Calculated properties

At the r²SCAN level, Hf₂ZrCu [P4/mmm] shows an ε′(633 nm) of -4.2 and an imaginary part of the dielectric function at 633 nm of 23.